According to r2SCAN meta-GGA, Cu2PtPd (Cmmm) has a states at the Fermi level per eV per atom of its element (Pd 4d) of 0.48, a states at the Fermi level per eV per atom of its element (Pt 5d) of 0.78 and a states at the Fermi level per eV per atom of its element (Cu 3d) of 0.32.
According to r2SCAN meta-GGA, AlCo5Y12 (Immm) has a states at the Fermi level per eV per atom of its element (Y 4d) of 0.60, a states at the Fermi level per eV per atom of its element (Co 3d) of 0.44 and a states at the Fermi level per eV per atom of its element (Al 3p) of 0.40.
According to r2SCAN meta-GGA, VCrGa (C2/m) has a states at the Fermi level per eV per atom of its element (V 3d) of 0.57, a states at the Fermi level per eV per atom of its element (Cr 3d) of 0.40, a states at the Fermi level per eV per atom of its element (Ga 4s) of 0.008 and a states at the Fermi level per eV per atom of its element (Ga 4p) of 0.073.
At the r2SCAN meta-GGA level, Ga3PdSc4 (Pmm2) shows a states at the Fermi level per eV per atom of its element (Sc 3d) of 0.83, a states at the Fermi level per eV per atom of its element (Pd 4d) of 0.11, a states at the Fermi level per eV per atom of its element (Ga 4s) of 0.015 and a states at the Fermi level per eV per atom of its element (Ga 4p) of 0.28.
According to r2SCAN meta-GGA, AuPt5Sc2 (Pbam) has a states at the Fermi level per eV per atom of its element (Sc 3d) of 0.15, a states at the Fermi level per eV per atom of its element (Pt 5d) of 0.45 and a states at the Fermi level per eV per atom of its element (Au 5d) of 0.15.
According to r2SCAN meta-GGA, Au4LaCa2Sr (R-3m) has a states at the Fermi level per eV per atom of its element (Sr 4d) of 0.63, a states at the Fermi level per eV per atom of its element (Ca 3d) of 0.38, a states at the Fermi level per eV per atom of its element (La 5d) of 1.10, a states at the Fermi level per eV per atom of its element (La 4f) of 0.12 and a states at the Fermi level per eV per atom of its element (Au 5d) of 0.057.
At the r2SCAN meta-GGA level, ScYB4 (Immm) shows a states at the Fermi level per eV per atom of its element (Y 4d) of 0.50, a states at the Fermi level per eV per atom of its element (Sc 3d) of 0.65 and a states at the Fermi level per eV per atom of its element (B 2p) of 0.13.
At the r2SCAN meta-GGA level, Mn2Ti6Hf (C2/m) shows a states at the Fermi level per eV per atom of its element (Hf 5d) of 0.52, a states at the Fermi level per eV per atom of its element (Ti 3d) of 0.91 and a states at the Fermi level per eV per atom of its element (Mn 3d) of 0.33.